Calculated properties

[r2SCAN+U+rVV10] (150)-oriented TcMoCsO7 surface (Cmc2_1) (remark: perhaps lowered by a distortion): surface energy σ = 0.33 J m⁻²
[r2SCAN] Mn2Co (Pnma): resistivity × MFP, worst axis = 25.0 ×10⁻¹⁶ Ω m²
[Stillinger-Weber (force field)] ordered HgSe0.125Te0.875 (P3m1): min. optical phonon freq. at Γ (imag. as negative) = 14.08 1/cm
[r2SCAN+SOC] VAlAc3S7 (P6_3): MCA constant = -0.071 MJ/m³, E_MAE = -0.13 meV per magnetic atom
[r2SCAN] Li2InHP2O8 (P2_1): number of 5s electrons per indium atom in filled states = 0.5, mean energy of the filled indium 5s states measured from the valence band edge = -6.25 eV, number of 5p electrons per indium atom in filled states = 0.8, mean energy of the filled indium 5p states measured from the valence band edge = -4.66 eV, number of 1s electrons per hydrogen atom in filled states = 0.4, mean energy of the filled hydrogen 1s states measured from the valence band edge = -7.79 eV
[r2SCAN] Fe3SnGe (R-3m), (10-11) surface, 8.5 Å film (remark: doubtful): electron work function = 4.60 eV
[r2SCAN] ordered CaIn0.25Ga0.75 (Pmm2): hyperbolic window width = 0.71 eV, mean imaginary dielectric constant ε₂ due to interband transitions at wavelengths of 800 to 2500 nm = 17
[r2SCAN+rVV10] AuCeRbS3 (Cmcm): number of 4p electrons per rubidium atom in filled states = 6.0, mean energy of the filled rubidium 4p states measured from the valence band edge = -10.34 eV, number of 5d electrons per cerium atom in filled states = 2.2, number of 4f electrons per cerium atom in filled states = 1.1, mean energy of the filled cerium 4f states measured from the valence band edge = -0.79 eV, number of 5d electrons per gold atom in filled states = 9.5